compound & space group & system & method & remark & result \\
\hline
LiCuO & I4/mmm, no. 139 & electron transport & HSE06 + spin-orbit coupling & - & S at carrier concentration 1e+18 cm⁻³ and T = 900 K -631 μV K⁻¹; S at carrier concentration 1e+19 cm⁻³ and T = 900 K -434 μV K⁻¹; S at carrier concentration 1e+20 cm⁻³ and T = 900 K -241 μV K⁻¹; S at carrier concentration 1e+21 cm⁻³ and T = 900 K -86 μV K⁻¹ \\
Y$_2$InSi & P2$_1$/m, no. 11 & - & r2SCAN meta-GGA & - & real dielectric function ε$_1$(633 nm) 5.4; optical dielectric constant (imaginary part, 633 nm) 12 \\
Ti$_3$N$_2$O & C2/m, no. 12 & - & r2SCAN meta-GGA & - & K$_0$ 265 GPa \\
InRuSbO$_6$ & P4$_2$nm, no. 102 & - & r2SCAN meta-GGA & - & distance between the nearest ruthenium and oxygen atoms 1.97 Å; distance between the nearest antimony and oxygen atoms 1.99 Å; distance between the nearest indium and oxygen atoms 2.10 Å \\
CaLaPdPt & F$\bar{4}$3m, no. 216 & - & r2SCAN meta-GGA & - & reflectance dip wavelength 450 nm; R$_{min}$ at the reflectivity dip 40 % \\
MoAl$_4$ & Cm, no. 8 & Cd$_\text{Mo}$ defect (10-fold site), substitution level 1/6 & HSE06 hybrid DFT & doubtful: it includes the strain energy of another functional's geometry & energy of substitution 3.09 eV \\
GaMn$_2$YSr$_2$O$_7$ & No. 46 & - & r²SCAN+U shifted to the HSE06 gap & - & n (E ∥ a, λ = 589 nm) 2.01; n (E ∥ b, λ = 589 nm) 1.96; refractive index along the c axis at 589 nm 1.95 \\
Si$_{0.25}$Ge$_{0.75}$/Si$_{0.8125}$Ge$_{0.1875}$ (substrate: Si$_{0.25}$Ge$_{0.75}$(001)) & - & - & HSE06 + spin-orbit coupling & - & electron barrier from Si$_{0.25}$Ge$_{0.75}$ into Si$_{0.8125}$Ge$_{0.1875}$ -0.547 eV; hole barrier from Si$_{0.25}$Ge$_{0.75}$ into Si$_{0.8125}$Ge$_{0.1875}$ 0.306 eV; calculated band gap of Si$_{0.25}$Ge$_{0.75}$ 0.925 eV; calculated band gap of Si$_{0.8125}$Ge$_{0.1875}$ 0.684 eV \\
PrInO3 & Pnma & F on O's site, site 4c at 0.45 0.25 0.62 & HSE06 hybrid DFT & 4f levels left out & trap level E$_t$ − E$_v$ (0/+) 4.19 eV; trap depth E$_c$ − E$_t$ (0/+) 0.01 eV \\
SrCdInCl$_5$ & C2/c, no. 15 & - & r²SCAN+rVV10 & - & mean atoms-in-molecules (AIM) basin volume for Sr 18.8 Å^3; mean atoms-in-molecules (AIM) basin volume for Cd 20.0 Å^3; mean atoms-in-molecules (AIM) basin volume for In 33.0 Å^3; mean atoms-in-molecules (AIM) basin volume for Cl 35.6 Å^3 \\
Ca$_2$Au (100) & Pnma, no. 62 & Ca-terminated, with Ca beneath & r2SCAN meta-GGA & - & workfunction 2.75 eV \\
Mo$_6$Mn$_6$C & Fd$\bar{3}$m, no. 227 & - & r2SCAN meta-GGA & - & mean atomic volume 13.3 A^3/atom \\